DFT results

When C$_2$GaHf$_4$Si (P-6m2) is calculated with r2SCAN, the plasma frequency is 4.18 eV, the rms Fermi velocity is 5.82 ×10⁵ m/s, the resistivity times mean free path is 16.8 ×10⁻¹⁶ Ω m², the lowest plasma frequency is 3.61 eV, the highest plasma frequency is 4.43 eV and the resistivity times mean free path along best axis is 15.4 ×10⁻¹⁶ Ω m².